DFT results

TiCo4Ni [F-43m] by r²SCAN (remark: doubtful) -> cell volume V (24 atoms) 283.1 Å³
vacancy-ordered double perovskite Rb2SnCl6 [Fm-3m] by GGA-PBEsol -> conventional cell volume 1027 Å³, number of formula units Z 4
zirconium sesquioxide [P-3m1] by r²SCAN -> cell volume V (Z = 1) 56.30 Å³
Ta2VC2 [R-3m] by GGA-PBE -> unit cell volume (hexagonal axes) 180.0 Å³, number of atoms in the cell 15
GaAsH2Cl2 [Imm2] by r2SCAN+D4 -> volume of the conventional unit cell (Z = 2) 253.1 Å³
tantalum arsenide [I4_1md] by GGA-PBEsol -> unit-cell volume (Z = 4) 136.7 Å³
Bi4TeS5 [Cmc21] by r2SCAN+rVV10 -> cell volume V 1078 Å³, number of formula units Z 4
α-manganese sulfate by r2SCAN+D3 (remark: D3 may have made this false) -> cell volume V (24 atoms) 284.2 Å³
L12 YIn3 by LDA -> volume of the conventional unit cell (4 atoms) 91.44 Å³
Sr4N2I [R-3m] by r2SCAN+rVV10 -> cell volume (hexagonal axes, 21 atoms) 588.2 Å³, volume per atom 28.01 Å³
NbTi3Sb2P2 [P3m1] by HSE -> cell volume V (Z = 1) 142.4 Å³, volume per atom 17.80 Å³
tin disulfide [P-3] by r2SCAN+rVV10 -> conventional cell volume (63 atoms) 1508 Å³
PrNi2Si2 [I4/mmm] by r²SCAN -> cell volume V (Z = 2) 158.4 Å³, volume per atom 15.84 Å³
FeCo6Ni5 [Immm] by r²SCAN -> unit cell volume 258.2 Å³, number of formula units Z 2, volume per atom 10.76 Å³
MgSiSb2 [I-42d] by r2SCAN+rVV10 -> cell volume 477.9 Å³, number of atoms in the cell 16, volume per atom 29.87 Å³
Ba2Ir4CuSb3 [P-4m2] by PET-OMat-S (machine-learned potential) -> cell volume V (10 atoms) 223.9 Å³
IrPdNi2Ge2 [P4mm] by GGA-PBEsol -> cell volume V (6 atoms) 78.51 Å³
LaSn [Cmcm] by r²SCAN -> cell volume (8 atoms) 258.2 Å³
Nb2AuC [R-3m] by r²SCAN -> unit-cell volume (hexagonal axes, Z = 6) 360.2 Å³, volume per atom 15.01 Å³
Rb3AgMg4(PO4)4·4H2O [P1] by r²SCAN -> cell volume V 453.6 Å³, number of atoms in the cell 40
VNbC2 [P-6] by PET-OMAD-S (machine-learned potential) -> unit cell volume 131.5 Å³, number of atoms in the cell 12
FeCo3H [Pm-3m] by GGA-PBE -> cell volume 46.25 Å³, number of formula units Z 1
zinc-blende SiGe by GGA-PBEsol -> unit-cell volume 169.7 Å³, number of atoms in the cell 8
HfFeIrTl [F-43m] by HISS -> unit cell volume (Z = 4) 260.3 Å³